Computed values

We ran MACE-MPA-0 (machine-learned potential) on NbCaNO2 in P4mm, tetragonal and found that its elastic constant C44 is 48.71 GPa, its Poisson's ratio (Hill average) is 0.304, its longitudinal speed of sound in a polycrystal is 6.157 km/s, its transverse speed of sound in a polycrystal is 3.270 km/s and its elastic Debye temperature is 452.8 K.

We ran PET-OMat-S (machine-learned potential) on Rh2Sc3 in P-3m1, trigonal and found that its elastic constant C44 is 38.63 GPa, its Poisson's ratio (Hill average) is 0.378, its longitudinal speed of sound in a polycrystal is 4.922 km/s, its transverse speed of sound in a polycrystal is 2.178 km/s and its elastic Debye temperature is 270.4 K.

When Ir3CoSb4TeSe3 in R3, rhombohedral is calculated with PET-OMat-S (machine-learned potential), the elastic constant C44 is 73.67 GPa, the highest zone-centre vibration of the computed cell is 230.4 cm⁻¹, the energy of mixing from Ir4Sb4TeSe3 and Co4Sb4TeSe3 in the R3 structure is 17.32 meV/atom, the Poisson's ratio (Hill average) is 0.262, the longitudinal speed of sound in a polycrystal is 4.542 km/s and the transverse speed of sound in a polycrystal is 2.581 km/s.

When CuPtScMg in F-43m, cubic is calculated with PBEsol, the elastic constant C44 is 62.70 GPa, the Poisson's ratio (Hill average) is 0.340, the longitudinal speed of sound in a polycrystal is 4.492 km/s, the transverse speed of sound in a polycrystal is 2.212 km/s and the elastic Debye temperature is 293.1 K.